Calculated properties

With r²SCAN, we obtain for Nb$_4$Co$_2$C in Fd-3m an energy above the convex hull of 25 meV atom⁻¹, an E$_{coh}$ of 6.41 eV/atom, a D(E$_F$) of 0.72 per eV per atom, a bare Sommerfeld coefficient of 11.83 mJ/(mol K²) and a ρ of 8.36 g cm⁻³. With r²SCAN, we obtain for Ba2Pd6GaBi in C2/m an energy above the convex hull of 65 meV atom⁻¹, an E$_{coh}$ of 3.97 eV/atom, a D(E$_F$) of 0.46 per eV per atom, a bare Sommerfeld coefficient of 10.7 mJ/(mol K²), a ρ of 8.40 g cm⁻³ and a formation energy E$_f$ calculated with spin–orbit coupling (SOC) of -0.581 eV/atom. With r²SCAN, we obtain for Sc$_2$Ru$_3$Ga in R-3m an energy above the convex hull of 42 meV atom⁻¹, an E$_{coh}$ of 5.46 eV/atom, a D(E$_F$) of 0.62 per eV per atom, a bare Sommerfeld coefficient of 8.76 mJ/(mol K²) and a ρ of 7.81 g cm⁻³. Calculations on BaCuSb2Te4 in Cmcm with r2SCAN+rVV10 yield an energy above the convex hull of 105 meV atom⁻¹, an E$_{coh}$ of 3.25 eV/atom, a D(E$_F$) of 0.19 per eV per atom, a bare Sommerfeld coefficient of 3.68 mJ/(mol K²), a ρ of 6.30 g cm⁻³ and a formation energy E$_f$ calculated with spin–orbit coupling (SOC) of -0.501 eV/atom.